elemental lithium (Li) [Im$\bar{3}$m] | RPBE | lattice constant a 3.480 angstrom; vs measured: a = 3.49 Å (bcc)
CsLuNiO$_{3}$ [Cmcm] | r²SCAN+U shifted to the HSE06 gap | E$_{onset}$ (direct absorption, α = 1/μm) 3.64 eV | calculated absorption onset relative to the band gap 0.15 eV | E$_{onset}$ (direct absorption, α = 10/μm) 5.10 eV | α$_{dir}$(589 nm) 0.00 per μm | ideal solar cell efficiency η (thickness L = 0.5 μm, direct absorption) 0.7 %
a-FeP (atomic ratio Fe:P = 81:19) | r²SCAN (remark: a learned potential made the glass) | ρ 7.16 g/cc
Cd$_{2}$Sn$_{2}$AsP$_{2}$Sb [C2] | GGA-PBEsol | average volume per atom 27.8 Å³/atom
V$_{4}$Zn$_{5}$ [I4/mmm] | r²SCAN | heat of formation -0.08 eV/atom
Y$_{x}$Zr$_{1-x}$B$_{2}$ (x = 0.75) [P6/mmm], randomly substituted solid solution | r²SCAN | mixing energy 18.4 meV/atom | solid-solution interaction parameter W 0.294 eV per shared site | mass density 5.28 g/cc | excess volume relative to Vegard's law -0.2 %
BaYB$_{12}$ [P4/mmm] | r²SCAN | DOS at the Fermi level 0.070 per eV per atom
CsLu7Se11 [Cmce] | DFT-LDA | heat of formation -1.81 eV/atom